Computed values

At the PET-OMat, by classical dynamics level, CoNi14In7 (Amm2, orthorhombic) (temperature: 800) shows a mean CLTE, 300 K to 800 K (MD, universal potential) of 16.8 ×10⁻⁶ K⁻¹.